Calculated properties

crystal & space group & method & energy above hull (E$_{hull}$) [meV atom⁻¹] & E$_{coh}$ [eV/atom] & density of states at the Fermi level [per eV per atom] & Sommerfeld constant without mass enhancement [mJ/(mol K²)] & crystal density [g/cm³] & formation energy E$_f$ calculated with spin–orbit coupling (SOC) [eV/atom] \\
\hline
Bi$_2$Sn$_9$Ba$_3$ & Immm, No. 71 & DFT-r2SCAN & 128 & 3.20 & 0.44 & 14.6 & 6.86 & -0.344 \\